Simulation summary

Crystal & Space group & Functional & Result \\
\hline
monoclinic As2 Bi4 O1 Se3 & Cm & HISS & unit cell volume (20 atoms) 540.9 Å³ \\
hexagonal Al6 Tb1 Th2 & P6/mmm & r²SCAN & volume of the unit cell 202.0 Å³; number of formula units Z 1; volume per atom 22.44 Å³ \\
monoclinic Bi1 In2 S4 Sb1 & P2/m & LDA & volume of the conventional unit cell 187.8 Å³; number of formula units Z 1 \\
tetragonal Ba1 Cu4 Pt2 & I4/mmm & mBEEF & unit cell volume (14 atoms) 223.4 Å³ \\
orthorhombic Ca6 Hf1 S3 Se5 & Fmm2 & LDA & cell volume 1463 Å³; number of formula units Z 4; volume per atom 24.38 Å³ \\
rhombohedral Ga1 Mg1 Ni1 Sr1 & R3m & r²SCAN & cell volume (hexagonal axes, 12 atoms) 279.0 Å³ \\
orthorhombic Co5 Pt6 W1 & Cmmm & PBEsol & unit cell volume 318.1 Å³; number of atoms in the cell 24 \\
trigonal Ge5 O1 Se4 & P3̄ & r²SCAN+rVV10 & unit cell volume (60 atoms) 1320 Å³; volume per atom 22.00 Å³ \\
monoclinic Al5 Cu2 Ni1 Ru2 & Cm & PBEsol & volume of the unit cell 278.8 Å³; number of formula units Z 2 \\
fcc xenon & - & r²SCAN+rVV10 & unit cell volume (4 atoms) 229.2 Å³ \\
rhombohedral K4 O25 W6 Zn5 & R3 & r²SCAN & conventional cell volume (hexagonal axes, Z = 3) 2005 Å³; volume per atom 16.71 Å³ \\
cubic C1 Mn3 Zn1 & Pm3̄m & r²SCAN & unit cell volume 62.60 Å³; number of atoms in the cell 5 \\
tetragonal Ir2 Ni1 Pt1 & I4̄m2 & HSEsol & volume of the conventional unit cell 105.1 Å³; number of atoms in the cell 8 \\
monoclinic Ge1 Hf2 N8 Sn3 & Pm & PET-OMat-S (machine-learned potential) & cell volume 227.5 Å³; number of formula units Z 1; volume per atom 16.25 Å³ \\
trigonal Cu2 Ge1 S4 Sr1 & P3₁21 & r²SCAN & cell volume V (24 atoms) 496.3 Å³; volume per atom 20.68 Å³ \\
tetragonal Fe2 Rh1 Si1 & P4mm & r²SCAN & unit cell volume 47.92 Å³; number of formula units Z 1; volume per atom 11.98 Å³ \\
ErCu4In & F-43m & PET-OMat-S (machine-learned potential) & cell volume 374.0 Å³; number of atoms in the cell 24; volume per atom 15.58 Å³ \\
tetragonal tetraberyllium boride & P4/nmm & LAK & unit-cell volume (Z = 2) 78.50 Å³ \\
monoclinic O4 Ta1 Ti1 & P2₁/c & r²SCAN & unit cell volume (Z = 2) 136.0 Å³; volume per atom 11.33 Å³ \\
tetragonal scandium phosphate & I4̄ & r²SCAN & unit cell volume (Z = 2) 259.9 Å³ \\
orthorhombic As2 In3 Sb1 & Immm & PBEsol & volume of the unit cell 290.5 Å³; number of formula units Z 2; volume per atom 24.21 Å³ \\
orthorhombic As2 Cd3 P1 Rb1 Zn1 & Pmm2 & PBEsol+D3(BJ)+U & unit cell volume 182.5 Å³; number of formula units Z 1 \\
cubic Mg1 N4 Sn3 & Pm3̄m & r²SCAN & volume of the unit cell 101.9 Å³; number of formula units Z 1 \\
trigonal Pb1 Pt1 S3 Te1 & P3m1 & r²SCAN+rVV10 & volume of the conventional unit cell (6 atoms) 142.0 Å³; volume per atom 23.67 Å³ \\